Simulation summary

crystal  symmetry  case  functional  remark  result
tetragonal magnesium cadmium mercury selenide (MgCd2Hg2Se5)  I-4m2  -  PET-OMAD-S (machine-learned potential)  -  shear modulus (VRH average) 13.45 GPa; modulus of elasticity (Hill average) 36.98 GPa; elastic stiffness constant C11 71.87 GPa; elastic stiffness constant C12 32.02 GPa; elastic stiffness constant C13 44.11 GPa; elastic stiffness constant C33 57.54 GPa
cubic cadmium lead telluride (Cd3PbTe4)  P-43m  -  MACE-MPA-0 (machine-learned potential)  -  average volume per atom 40 Å3/atom
cubic trimanganese silicide (Mn3Si)  Pm-3n  on the lattice of Mo3Si  DFT-HSE06  -  net magnetic moment μ 2.9 μ_B/atom
Cs3Sr2H7  I4/mmm  -  DFT-r2SCAN  -  modulus of rigidity 11 GPa; modulus of elasticity in tension 28 GPa
trigonal calcium yttrium gold germanide (CaYAu2Ge2)  P-3m1  -  HSEsol  -  frequency of the lowest Γ-point optical mode (negative values denote imaginary frequencies) -48.93 1/cm
CsNaPtSb2  Cmcm  -  r²SCAN+rVV10  -  convex hull distance ΔE_hull 36 meV per atom; E_coh 3.27 eV per atom; mass density 6.32 g/cm3; DFT+SOC formation energy -0.530 eV per atom
orthorhombic Hf7TiC2N2  Pmm2  -  DFT-PBEsol  -  formation enthalpy -1.0 eV per atom
anti-CdCl2-type cesium oxide  R-3m  +3% biaxial strain in the (0001) plane  DFT-PBEsol  -  frequency of the lowest Γ-point optical mode (negative values denote imaginary frequencies) 51.34 1/cm; average ε_∞ 4.512; n_∞ (orientational average) 2.124
tetragonal CsRb2SiF7  P4/mbm  neutral Cs-site vacancy (VCs), Cs-rich  DFT-r2SCAN  -  defect formation enthalpy ΔH_f 5.8 eV
In8SbAs7  F-43m  -  r²SCAN+rVV10  may be too low, without LO-TO splitting  maximum phonon wavenumber 226 1/cm
NbV14W  Cmmm  -  DFT-r2SCAN  -  D(E_F) with spin-orbit interaction 1.15 per eV per atom; cohesive energy including spin-orbit coupling 4.93 eV per atom
(SnO2)0.545(Al2O3)0.212(ZnO)0.242 glass  -  -  r²SCAN+rVV10  a learned potential made the glass  ρ 5.480 g/cm3; modulus of elasticity in tension 138.269 GPa; average cation coordination number 5.172; bond length (mean) 1.974 Å; per-atom formation energy -2.214 eV per atom
orthorhombic Ag2SnTeS2  Imm2  p-type conduction  r²SCAN + SOC  The undoped crystal's own electrons and holes change the coefficient by 10 μV/K or more up to 10¹⁹ per cm³ at 600 K and up to 10¹⁹ at 900 K, and the second set's often at heavier doping and lower temperature too. Those values, of which some even have their sign reversed, hang on the gap, and on giving electrons and holes the same relaxation time. r2SCAN usually makes a gap too narrow. HSE06 gives these bands a gap of 0.94 eV  Seebeck coefficient S at T = 600 K and doping concentration 1e+18 cm⁻³ 147 uV/K; Seebeck coefficient S at T = 600 K and doping concentration 1e+19 cm⁻³ 389 uV/K; Seebeck coefficient S at T = 600 K and doping concentration 1e+20 cm⁻³ 211 uV/K; Seebeck coefficient S at T = 600 K and doping concentration 1e+21 cm⁻³ 74 uV/K
monoclinic magnesium ruthenium lead oxide (MgRuPb2O6)  C2/m  -  DFT-HSE06  -  calculated energy gap 0.0 eV
tetragonal lanthanum bismuth antimonide (LaBiSb2)  P4/mmm  -  r²SCAN+rVV10  -  single-crystal elastic constant C11 70.8 GPa; single-crystal elastic constant C12 49.0 GPa; single-crystal elastic constant C13 61.4 GPa; single-crystal elastic constant C33 80.9 GPa; single-crystal elastic constant C44 34.1 GPa; single-crystal elastic constant C66 5.6 GPa
triclinic C8H10F2N6O3  P-1  -  r²SCAN + SOC  -  r2SCAN E_g w/ SOC 3.12 eV
FrIBr2  R-3m  -  r²SCAN+rVV10  -  bulk modulus B 14 GPa
Nb3Ru4Ag  I4/mmm  on the lattice of Nb3Ru4Cu  WC  -  DOS within ~0.2 eV of E_F 0.382 states/eV per atom
Ag3Au3In  R3  -  DFT-r2SCAN  -  net magnetic moment μ 0.0 μ_B/atom
trigonal potassium sodium molybdenum bromide (KNaMoBr6)  P-31c  -  r²SCAN + SOC  -  Mo orbital magnetic moment (spin quantization axis along [1 −1 0]) -0.140 Bohr magnetons
orthorhombic yttrium palladium phosphide (Y3Pd4P4)  Immm  -  DFT-r2SCAN  -  reflectance at 450 nm 40 %; reflectance at 550 nm 43 %; reflectance at 633 nm 41 %; reflectance at 650 nm 41 %
trigonal Ti3CAsN  P-3m1  -  DFT-r2SCAN  -  DOS at the Fermi level 0.24 per eV per atom
C15 TaV2  Fd-3m  -  DFT-r2SCAN  -  Ta 5d PDOS at E_F (states/eV/Ta atom) 1.12; V 3d PDOS at E_F (states/eV/V atom) 1.52
monoclinic protactinium sulfide (PaS3)  P2_1/m  -  r²SCAN+rVV10  -  formation enthalpy -1.6 eV per atom